| compound | symmetry | system | theory | remark | result |
|---|---|---|---|---|---|
| NiAl3 | Pnma | - | HSE06 | - | DOS within ~0.4 eV of EF 0.234 states/eV per atom |
| Ti4CO5 | C2/m | - | r2SCAN | - | V/N 10.8 Å³ per atom |
| SrSnO3/BaZrxGe1−xO3 (x = 0.75) heterojunction, (001) orientation, at the in-plane lattice constant of La0.5Bi0.5Ga0.5Lu0.5O3 | - | - | a dielectric-dependent hybrid + spin-orbit coupling | this method failed a lab check: barrier for electrons | conduction band offset ΔEc (positive if lower in SrSnO3) 1.456 eV |
| ordered BaPd2As1.5P0.5 | P-4m2 | - | r2SCAN | - | N_5d(EF) of Ba in states/(eV·Ba atom) 0.42; N_4d(EF) of Pd in states/(eV·Pd atom) 0.44; N_4s(EF) of As in states/(eV·As atom) 0.037; N_4p(EF) of As in states/(eV·As atom) 0.69; N_3p(EF) of P in states/(eV·P atom) 0.41 |
| half-Heusler TiRhSb | F-43m | - | r2SCAN + spin-orbit coupling | - | r²SCAN energy gap with spin-orbit interaction 0.90 eV |
| Ga5As3S3 | Pmm2 | Va_S defect, 1b position, fractional coordinates 0, 0.5, 0.8, optimal growth conditions for forming the defect | r2SCAN with HSE06 band edges | - | formation energy at the VBM for charge state 0 0.88 eV; formation energy at the VBM for charge state -1 2.32 eV; formation energy at the VBM for charge state -2 4.14 eV |
| C5H3ClCuN2O2 | Pc | - | r2SCAN+rVV10 | - | Cu 3d orbital occupancy per atom 9.3; copper 3d band centre (filled states only, valence band top at zero) -2.12 eV; C 2p orbital occupancy per atom 2.2; carbon 2p band centre (filled states only, valence band top at zero) -5.70 eV; O 2p orbital occupancy per atom 4.7; oxygen 2p band centre (filled states only, valence band top at zero) -3.60 eV |
| Ta2NbB2 | Cmmm | - | r2SCAN | - | heat of formation -0.68 eV/atom |
| LiVFeSi | F-43m | - | r2SCAN | - | VB1–VB2 splitting 0.00 eV |
| BiGaSeO6 | P-31c | - | r2SCAN shifted to the HSE06 gap | - | direct-transition absorption onset at α = 1 × 10⁴ cm⁻¹ 3.53 eV; calculated absorption edge offset above Eg 0.42 eV; direct-transition absorption onset at α = 10 × 10⁴ cm⁻¹ 3.73 eV; optical absorption coefficient for vertical transitions at a wavelength of 589 nm 0.00 per μm; theoretical maximum power conversion efficiency of a 0.5 μm thick solar cell from direct absorption 1.0 % |
| Ca4MgGa | C2/c | - | r2SCAN | - | V/N 34.1 Å³ per atom |
| Ge2O3F2 | P-1 | - | r2SCAN shifted to the HSE06 gap | - | direct-transition absorption onset at α = 1 × 10⁴ cm⁻¹ 3.82 eV; calculated absorption edge offset above Eg 0.35 eV; direct-transition absorption onset at α = 10 × 10⁴ cm⁻¹ 5.68 eV; optical absorption coefficient for vertical transitions at a wavelength of 589 nm 0.00 per μm; theoretical maximum power conversion efficiency of a 0.5 μm thick solar cell from direct absorption 0.2 % |
| MgNbRhIr | F-43m | - | r2SCAN | - | average volume of magnesium atoms by Bader partitioning 4.9 Å3; average volume of niobium atoms by Bader partitioning 12.9 Å3; average volume of rhodium atoms by Bader partitioning 19.9 Å3; average volume of iridium atoms by Bader partitioning 24.0 Å3 |
| YCu2AlSi | I4mm | - | r2SCAN | - | principal EFG component Vzz at the Y site 1.89 ×10²¹ V/m²; ηQ(Y) 0.00; principal EFG component Vzz at the Cu site 1.65 ×10²¹ V/m²; ηQ(Cu) 0.26; Cu quadrupolar coupling constant CQ (absolute value) 8.76 MHz; maximum copper nuclear quadrupole resonance (NQR) frequency 4.43 MHz |
| alpha-PbO | P4/nmm | at 300 K | r2SCAN+rVV10 | - | median phonon mean free path for heat conduction 25 nm; median group speed of heat-conducting phonon modes 1.9 km/s; κ-weighted median phonon relaxation time 16 ps |
| ordered Rb0.5K0.5ClF4 | I-4 | - | r2SCAN | - | energy above the convex hull 35 meV/atom; cohesion energy 2.45 eV/atom; mass density 2.94 g/cc |
| LaRhIr2 | R-3m | - | r2SCAN | - | product of resistivity and electron mean free path along the least favourable axis 15.8 ×10⁻¹⁶ Ω m² |
| MoCrB | Pnma | - | r2SCAN | - | σ_abs/V for a small spherical nanoparticle in water at λ = 400–700 nm 11 μm²/μm³; σ_abs/V for a small spherical nanoparticle in water at λ = 700–1350 nm 4.5 μm²/μm³ |
| C2H6Hg | P21/c | at 0.5 GPa | r2SCAN+D3(BJ) | doubtful | hole effective mass (harmonic mean over directions) 1.927 m_0 |
| Cu2ZnSnTe3Se | Cm | 300 K | r2SCAN+rVV10 | - | median phonon mean free path for heat conduction 140 nm; median group speed of heat-conducting phonon modes 1.9 km/s; κ-weighted median phonon relaxation time 60 ps |
| MgHg2Te3 | Cmc21 | 300 K | r2SCAN+rVV10 | - | upper cut-off frequency enclosing 50% of the integrated spectral thermal conductivity κ(ω) 16 cm^-1; upper cut-off frequency enclosing 90% of the integrated spectral thermal conductivity κ(ω) 69 cm^-1 |
| Rb3RuO3 | Cmcm | - | r2SCAN | - | principal EFG component Vzz at the Ru site -20.0 ×10²¹ V/m²; ηQ(Ru) 0.45; Ru quadrupolar coupling constant CQ (absolute value) 223 MHz; maximum ruthenium nuclear quadrupole resonance (NQR) frequency 64.4 MHz |
| Sc4NiPd3 | P4/mmm | - | r2SCAN | - | CIE 1976 lightness 70; a* 5; b* coordinate in CIELAB colour space 18; C* 19 |
| Rb4OBr2 | I4/mmm | - | HSE06 + spin-orbit coupling | - | undoped Seebeck coefficient at 900 K -477 μV/K |